Calculated properties

TM gives Ta₂NbAsP₂ [Amm2] (uniaxial ε_[001] = -3%, ε_⊥ = 0) a density of states within about 0.2 eV of the Fermi level of 0.143 states/eV per atom, an energy relative to the unstrained cell of 14.06 meV/atom and a uniaxial stress, positive in tension of -9.308 GPa.

PBEsol+SOC gives MgZrZn₆ [P4/mmm] a density of states within about 0.2 eV of the Fermi level of 0.541 states/eV per atom.